First-principles data

[DFT-r2SCAN] NiPt1−xFex (x = 0.5) (P4/mmm, tetragonal), disordered solid solution: average sphere-integrated spin moment magnitude per Ni atom = 0.86 μ_B, average sphere-integrated spin moment magnitude per Fe atom = 3.19 μ_B, average sphere-integrated spin moment magnitude per Pt atom = 0.33 μ_B
[DFT-r2SCAN] (210)-oriented SrAg2O4 surface (P42/mmc, tetragonal) (remark: may be polar): E_surf = 1.32 J/m²
[r2SCAN+rVV10] amorphous germanium-arsenic-tellurium-selenium (23 at.% Ge, 18 at.% As, 18 at.% Te and 41 at.% Se) (remark: a learned potential made the glass): specific mass = 4.63 g/cm³
[DFT-r2SCAN] La8NiGa2 (C2/m, monoclinic): magnitude of the Ga quadrupole coupling constant = 13.0 MHz, highest NQR transition frequency for Ga = 7.21 MHz
[HSEsol] CdSe2 (Pbca, orthorhombic): volume = 24.2 Å³ per atom
[DFT-PBEsol] Ti2Co3Ge (P63/mmc, hexagonal): softest optical mode frequency at q = 0 (negative if unstable) = 57.35 cm⁻¹
[DFT-r2SCAN] Na[B(OH)3][B3O3F2(OH)2] (P-1): electron effective mass mn* (density of states) = 0.60 mₑ, Nc at room temperature = 1.2e+19 cm⁻³, gap to the next-higher conduction band = 1.65 eV, hole mass = 13 mₑ, hole DOS effective mass = 11 mₑ, VB effective density of states at room temperature = 9.4e+20 cm⁻³
[DFT-r2SCAN] Cs3PuF7 (Cm, monoclinic): volume = 24.3 Å³ per atom
[DFT-HSE06] ZnMnO2 (Pna21): largest absolute integrated magnetization in any Mn atomic sphere = 4.05 μ_B
[r2SCAN+U] Na5CoF8 (Cmmm, orthorhombic): first-neighbor distance r(Co–F) = 1.90 Å, first-neighbor distance r(Na–F) = 2.19 Å
[r2SCAN+rVV10 shifted to the HSE06 gap] ZnAs2F8 (C2/c, monoclinic): threshold energy for direct absorption of 1 per micrometer = 6.56 eV, calculated offset of the absorption onset above the band gap = 0.13 eV, threshold energy for direct absorption of 10 per micrometer = 6.81 eV, absorption coefficient at 589 nm from direct transitions = 0.00 per μm, η_max of an ideal 0.5 μm thick solar cell (direct transitions only) = 0.0 %
[DFT-r2SCAN] LaIr2P (Cmcm, orthorhombic): mean imaginary dielectric constant ε₂ due to interband transitions at wavelengths of 800 to 2500 nm = 21